{"formula": "TaY4N5", "sg": "C2/m", "xc": "r²SCAN", "absolute reflectance anisotropy between polarizations at 555 nm [points]": 21}